Ag3TaS4 (P-43m), P on S's site
functional: r2SCAN+rVV10 with HSE06 band edges
ZPL (e⁻ capture at q = 0): 1.70 eV
reorganisation energy λ for electron capture by a centre of charge 0: 0.07 eV
PL band maximum ħω_max for radiative capture of a CBM electron in charge state 0: 1.63 eV
spectral width of the emission at T = 300 K (e⁻ capture, initial q = 0): 0.15 eV

Bi2Si3O9 (P63/m), O vacancy, site 6h at 0.06 0.81 0.25
functional: r2SCAN with HSE06 band edges
remark: further charges may be stable
ZPL (e⁻ capture at q = +2): 2.68 eV
reorganisation energy λ for electron capture by a centre of charge +2: 1.75 eV
mean phonon energy ħω for electron capture at q = +2: 31 meV
lower limit of the Huang-Rhys parameter for electron capture at q = +2: 55.7
classical NMP barrier (e⁻ capture, initial charge state +2): 0.12 eV
PL band maximum ħω_max for radiative capture of a CBM electron in charge state +2: 0.93 eV

SrAu2S2 (I41/amd), S vacancy
functional: r2SCAN+rVV10 with HSE06 band edges
zero-phonon line for hole capture in charge state -2: 1.82 eV
reorganisation energy λ for hole capture by a centre of charge -2: 0.46 eV
emission peak energy for radiative hole capture in charge state -2: 1.36 eV
emission linewidth at 300 K for hole capture by the -2 charge state: 0.37 eV